Calculations on neutral antisite S on the Pt sublattice (S(Pt)) in a sheet of Hf2Pt2S3Se5 (36-atom cell) with LDA (remark: doubtful) yield an ionization potential of 5.77 eV.